DFT results

Task: estimate the HSE06+SOC result for the InP/Hg₀.₅Cd₀.₅S₀.₈₁₂₅Te₀.₁₈₇₅ heterojunction on a (110) InP substrate (remark: this method failed a lab check: barrier for electrons).
Answer: CBO (Hg₀.₅Cd₀.₅S₀.₈₁₂₅Te₀.₁₈₇₅ relative to InP) -0.611 eV

Q: What does r²SCAN+U give for SrBiCr₂O₆ in P1?
A: The effective mass of holes at 21° to the b-axis is 2.0 m_e, the hole eff. mass (20° from bc-plane normal) is 3.5 m_e and the effective mass of holes at an angle of 23° to [011] is 9.2 m_e.

Q: What does DFT (LDA) give for LiScZrCoCu₂Al₃ in Pm?
A: The density of states within about 0.4 eV of the Fermi energy is 0.727 states/eV per atom.

Q: What does DFT-r2SCAN give for Ba₂AgAu₄In₃ in P-4m2?
A: The energy width ΔE of the hyperbolic window is 0.00 eV and the mean interband ε″ (800–2500 nm) is 34.

Q: What does DFT-r2SCAN give for BiRhSe in P2₁3?
A: The highest polar LO phonon frequency is 227 cm^-1.

Task: estimate the r²SCAN+rVV10 result for CrTa₂SeS₅ in Cm.
Answer: ħω_p 1.54 eV, root-mean-square Fermi velocity 2.07 ×10⁵ m/s, interconnect figure of merit ρλ 45.7 ×10⁻¹⁶ Ω m², lowest plasma frequency ωp 0.33 eV, ħω_p (max) 1.89 eV and ρλ product along the best axis 30.3 ×10⁻¹⁶ Ω m²

Q: What does r²SCAN+rVV10 give for AgTi₃Te₆ in R-3?
A: The atomic volume is 26.6 Å³/atom.

Task: estimate the DFT-r2SCAN result for Pd₅Au₂ in C2/c.
Answer: ħω_p 4.30 eV, root-mean-square Fermi velocity 3.24 ×10⁵ m/s, interconnect figure of merit ρλ 12.2 ×10⁻¹⁶ Ω m², lowest plasma frequency ωp 4.00 eV, ħω_p (max) 4.49 eV and ρλ product along the best axis 11.3 ×10⁻¹⁶ Ω m²

Task: estimate the r²SCAN+rVV10 result for Pnma Ni3B(010) on P-62m TaN(10-10).
Answer: shortest distance across the interface 1.86 Å

Task: estimate the DFT-PBEsol result for TiAuB in Cmcm.
Answer: θD from elastic constants 465.7 K

Q: What does DFT-r2SCAN give for RhPtZn in Pm?
A: The ε2^inter(3 eV) is 13 and the ε2^inter(5 eV) is 5.8.

Q: What does r²SCANh give for HfCrRuAl in F-43m (+0.8% biaxial strain in the (111) plane)?
A: The calculated electronic band gap is 0.55 eV.

Q: What does DFT-r2SCAN give for MgAgGaTe₃ in Cm (remark: doubtful)?
A: The directionally averaged hole effective mass (harmonic mean) is 0.607 m_e.

Q: What does SCAN give for wurtzite InSb in P6₃mc (-1.2% uniaxial strain along [0001])?
A: The E_strain is 1.715 meV atom⁻¹ and the tension-positive uniaxial stress is -1.076 GPa.

Task: estimate the r²SCAN+SOC result for electrons in AgOCN in P21/m.
Answer: absolute Seebeck coefficient S(T = 900 K) at doping level N = 1e+18 cm⁻³ -749 μV K⁻¹, absolute Seebeck coefficient S(T = 900 K) at doping level N = 1e+19 cm⁻³ -551 μV K⁻¹, absolute Seebeck coefficient S(T = 900 K) at doping level N = 1e+20 cm⁻³ -355 μV K⁻¹ and absolute Seebeck coefficient S(T = 900 K) at doping level N = 1e+21 cm⁻³ -173 μV K⁻¹

Task: estimate the r²SCAN with HSE06 band edges result for a Ta_{Ag} center in AgTaO₃ in R-3c (remark: further charges may be stable).
Answer: ε(1+/0) − Ev 3.37 eV and Ec − ε(1+/0) 0.00 eV